Calculated properties

Q: What does r2SCAN meta-GGA give for tetragonal YNbO4 (I41/a)?
A: The Δa/a (%) per 1% ΔV/V is 0.27 and the linear strain along c (%) per 1% increase in volume is 0.46.

Q: What does r2SCAN meta-GGA give for triclinic lanthanum cobalt manganese oxide (La₄Co₃MnO₁₂) (No. 2)?
A: The E_form is -2.69 eV atom⁻¹.

Task: estimate the r²SCAN+rVV10 result for monoclinic cesium protactinium uranium telluride (Cs₃PaU₂Te₆) (No. 12).
Answer: net spin moment 0.00 μB/atom

Task: estimate the HSE06 hybrid DFT result for a disordered solid solution of In₀.₁Sc₀.₉TaO₄ (No. 13).
Answer: band gap from the valence band maximum to the conduction band edge near k = (0.27, 0.5, −0.36) 6.16 eV

Q: What does HSE06 hybrid DFT give for orthorhombic barium lanthanum aluminum selenide (Ba₂LaAlSe₅) (No. 36)?
A: The calculated bandgap is 2.44 eV.

Q: What does HSE06 hybrid DFT give for Ge on Al's site next to a vacancy of Al in alpha-Al2O3 (R-3c) (remark: Ge_Al–v_Al(+2) can rearrange into a lower defect; the host may rearrange around Ge_Al–v_Al(+2); Ge_Al–v_Al can rearrange into a lower defect)?
A: The total magnetization for charge state q = +2 is 2 μ_B.

Q: What does r²SCAN + spin-orbit coupling give for holes in orthorhombic Ag₂SnTeSe₂ (No. 36) (remark: The undoped crystal's own electrons and holes change the coefficient by 10 μV/K or more up to 10¹⁸ per cm³ at 300 K, up to 10¹⁹ at 600 K and up to 10²⁰ at 900 K, and the second set's often at heavier doping and lower temperature too. Those values, of which some even have their sign reversed, hang on the gap, and on giving electrons and holes the same relaxation time. r2SCAN usually makes a gap too narrow. HSE06 gives these bands a gap of 0.63 eV)?
A: The maximum power factor divided by relaxation time at room temperature is 6.7 ×10¹⁰ W/(m K² s), the maximum power factor divided by relaxation time at 600 K is 20 ×10¹⁰ W/(m K² s) and the maximum power factor divided by relaxation time at 900 K is 33 ×10¹⁰ W/(m K² s).

Task: estimate the r2SCAN meta-GGA result for tetragonal intermetallic YScRu (No. 107).
Answer: bare Drude plasma energy 2.97 eV, lowest unscreened intraband plasma energy over electric-field directions 2.13 eV, lowest bulk plasmon energy 12.18 eV, localised surface plasmon Q factor (−ε1/ε2) for 633 nm light 0.02, solar-weighted absorptance of an optically thick sample 46 % and VLT (10 nm film) 30 %

Q: What does HSE06 + spin-orbit coupling give for electron carriers in sodalite-type Mg₄P₆N₁₂S?
A: The Seebeck coefficient at room temperature and a carrier concentration of 1e+18 cm⁻³ is -404 μV K⁻¹, the Seebeck coefficient at room temperature and a carrier concentration of 1e+19 cm⁻³ is -214 μV K⁻¹ and the Seebeck coefficient at room temperature and a carrier concentration of 1e+20 cm⁻³ is -70 μV K⁻¹.

Q: What does r²SCAN+rVV10 give for monoclinic Ta₂PdSe₂S₄ (No. 12)?
A: The σ_abs/V for a small spherical nanoparticle in water at λ = 400–700 nm is 7.7 μm²/μm³ and the σ_abs/V for a small spherical nanoparticle in water at λ = 700–1350 nm is 4.4 μm²/μm³.

Task: estimate the r2SCAN meta-GGA result for ThCr2Si2-type BaRu₂As₂.
Answer: (1/ρ)(dρ/dT) at room temperature 0.36 % per K, ρ(77 K) 4.9 μΩ-cm, resistivity of a 8 nm nanowire along the most favorable of the three axes at room temperature 51 μΩ-cm, current-weighted electron mean free path at room temperature 9.9 nm, Drude lifetime τD at room temperature 19 fs and κel at room temperature from the Wiedemann–Franz relation 26 W/(m·K)

Task: estimate the HSE06 hybrid DFT result for YFe2Br8 (Cm).
Answer: maximum absolute local magnetic moment on Fe (atomic-sphere integration) 3.89 μ_B and maximum absolute local magnetic moment on Br (atomic-sphere integration) 0.20 μ_B

Q: What does r2SCAN meta-GGA give for a (111) slab of half-Heusler ScPdSb (Sb termination above Pd)?
A: The workfunction is 5.05 eV.

Q: What does r²SCAN + spin-orbit coupling give for holes in HgCd2Te3 (Cc) (remark: The undoped crystal's own electrons and holes change the coefficient by 10 μV/K or more up to 10¹⁸ per cm³ at 600 K and up to 10¹⁹ at 900 K, and the second set's often at heavier doping and lower temperature too. Those values, of which some even have their sign reversed, hang on the gap, and on giving electrons and holes the same relaxation time. r2SCAN usually makes a gap too narrow. HSE06 gives these bands a gap of 0.72 eV)?
A: The Seebeck coefficient at 900 K and a carrier concentration of 1e+18 cm⁻³ is -85 μV K⁻¹, the Seebeck coefficient at 900 K and a carrier concentration of 1e+19 cm⁻³ is 339 μV K⁻¹, the Seebeck coefficient at 900 K and a carrier concentration of 1e+20 cm⁻³ is 220 μV K⁻¹ and the Seebeck coefficient at 900 K and a carrier concentration of 1e+21 cm⁻³ is 77 μV K⁻¹.

Task: estimate the HSE06 hybrid DFT result for Ca2BiMnO6 (P21/m).
Answer: maximum absolute local magnetic moment on Mn (atomic-sphere integration) 3.37 μ_B

Task: estimate the HSE06 hybrid DFT result for a Cl atom occupying an O lattice site in monoclinic AuAsO₄ (No. 15) (site 8f at 0.02 0.23 0.07).
Answer: (+1/0) charge transition level above the VBM 2.17 eV and (+1/0) charge transition level below the CBM 1.55 eV